Calculated properties

Crystal  Space group  Functional  Site moments (Ni) [μB]  Site moments (Rh) [μB]
Y6NiRh  Pmc21  r²SCAN  0.09  0.06